DFT results

compound & space group & system & theory & remark & result & lab value \\
\hline
rhombohedral AgBiSe2 & R-3m & (10-14) surface & r²SCAN+rVV10 & - & surface ionization potential 4.6 eV & - \\
TiZr$_3$Pb$_4$O$_{12}$(100) surface & I4mm & outermost layer a half-occupied layer of Pb$_4$O$_4$, subsurface Zr$_3$TiO$_8$, from the bulk band edges & hybrid DFT (HSE06) & - & surface ionization potential 6.0 eV & - \\
inverse spinel Fe$_2$MgO$_4$(011) surface & Imma & outermost layer a half-occupied layer of Mg, subsurface Fe, from the bulk band edges & hybrid DFT (HSE06) & - & surface ionization potential 4.9 eV & - \\
Ba8Ga8O19 & C2/m & (13-1) surface & DFT (r2SCAN) & - & surface ionization potential 3.9 eV & - \\
InAlPAs & Cm & (010) surface, 8.2 Å film & DFT (r2SCAN) & - & surface ionization potential 5.6 eV & - \\
Zn$_2$HgO$_3$(010) surface & Fdd2 & 10.2 Å thick layer & r²SCAN+SOC & - & surface ionization potential 5.8 eV & - \\
Al$_4$LuLiC$_4$(0001) surface & P-3m1 & - & DFT (r2SCAN) & - & surface ionization potential 2.8 eV & - \\
Sr$_3$Te$_2$S(10-10) surface & P-3m1 & outermost layer Sr (out of SrTe), subsurface Te (out of SrTe) and SrS, from the bulk band edges & hybrid DFT (HSE06) & - & surface ionization potential 3.1 eV & - \\
SrCu2GeS4 & P3221 & (10-10) surface, ending in half a plane of S over Ge, from the bulk band edges & DFT (r2SCAN) & - & surface ionization potential 4.9 eV & - \\
ordered Sn$_{0.5}$Ge$_{0.25}$Si$_{0.25}$(100) surface & I-42d & - & DFT (r2SCAN) & - & surface ionization potential 4.9 eV & - \\
BaCo$_2$P$_2$O$_8$(0001) surface & R-3 & outermost layer Co, subsurface 3 O, from the bulk band edges & r²SCAN+U & - & surface ionization potential 6.6 eV & - \\
NbLiO$_2$(10-10) surface & P6$_3$/mmc & outermost layer Nb (out of NbO$_2$), subsurface 2 O (out of NbO$_2$) and 2 Li, from the bulk band edges & DFT (r2SCAN) & - & surface ionization potential 3.5 eV & - \\
As2S5 & Fdd2 & (100) surface, ending in AsS over S, from the bulk band edges & hybrid DFT (HSE06) & - & surface ionization potential 7.0 eV & - \\
Al$_2$Ca$_3$P$_4$(10-1) surface & C2/c & - & r²SCAN+rVV10 & - & surface ionization potential 4.4 eV & - \\
Ag2Ga2TeS3 & C2 & (20-1) surface, ending in S over Ga, from the bulk band edges & hybrid DFT (HSE06) & - & surface ionization potential 6.2 eV & - \\
KHC$_2$O$_4$(10-2) surface & P2$_1$/c & outermost layer O, subsurface C, from the bulk band edges & r²SCAN+rVV10 & - & surface ionization potential 6.6 eV & - \\
M-Nb$_2$O$_5$(110) surface & I4/mmm & outermost layer 4 O, subsurface 3 O, from the bulk band edges & hybrid DFT (HSE06) & - & surface ionization potential 7.1 eV & Nb2O5 (phase not stated): surface ionisation energy 7.79 eV \\
ZrS(101) surface & I4$_1$md & outermost layer S, subsurface Zr, from the bulk band edges & DFT (r2SCAN) & - & surface ionization potential 4.0 eV & - \\
Nb$_3$InLiCl$_9$(01-1) surface & P-1 & outermost layer Cl, subsurface Cl, Cl and Li, from the bulk band edges & hybrid DFT (HSE06) & - & surface ionization potential 5.2 eV & - \\
Ga$_3$Cs$_2$(101) surface & I4/mmm & 5.8 Å thick layer & DFT (r2SCAN) & - & surface ionization potential 1.5 eV & - \\
Nb$_2$AlLi$_7$O$_{10}$(01-1) surface & P-1 & - & DFT (r2SCAN) & - & surface ionization potential 5.9 eV & - \\
CaCN$_2$(011) surface & Pnma & outermost layer N, subsurface CaC, from the bulk band edges & hybrid DFT (HSE06) & - & surface ionization potential 5.7 eV & - \\
Al2SbAs & P-4m2 & (001) surface, ending in half a plane of Al over As, from the bulk band edges & r²SCAN+rVV10 & - & surface ionization potential 5.3 eV & - \\
MgHgSi2As4 & I-4 & (110) surface, ending in As over MgSi, from the bulk band edges & DFT (r2SCAN) & - & surface ionization potential 5.1 eV & - \\
CrAgSe$_2$(10-14) surface & R3m & outermost layer a half-occupied layer of Ag, subsurface Se, from the bulk band edges & hybrid DFT (HSE06) & - & surface ionization potential 5.4 eV & - \\
Sr4AlRuO8 & Cmmm & (101) surface, ending in Sr4AlRuO8 over Sr4AlRuO8, from the bulk band edges & DFT (r2SCAN) & - & surface ionization potential 4.3 eV & - \\
HgZn3Se4 & Pmn21 & (110) surface, ending in HgSe over ZnSe, from the bulk band edges & r²SCAN+rVV10 & - & surface ionization potential 5.7 eV & - \\
Sr11P6O2 & P-4m2 & (001) surface & DFT (r2SCAN) & - & surface ionization potential 3.0 eV & - \\
ZrHf$_2$N$_4$(011) surface & Cmcm & outermost layer N, subsurface N, Hf, N, Zr and Hf, from the bulk band edges & DFT (r2SCAN) & - & surface ionization potential 5.5 eV & - \\
IOF3 & P212121 & (010) surface, ending in F over F, I and O, from the bulk band edges & r²SCAN+rVV10 & - & surface ionization potential 8.3 eV & - \\
USbAsO$_6$ & - & atomically thin sheet, both in-plane lattice constants changed by +2% & DFT (r2SCAN) & doubtful & ionization potential 6.6 eV & - \\
IrSnZnMgSbO$_8$(100) surface & P2$_1$ & - & DFT (r2SCAN) & - & surface ionization potential 5.4 eV & - \\